r2SCAN meta-GGA run on TlIrZrMg (F-43m) finished: cell volume V (16 atoms) = 292.7 Å³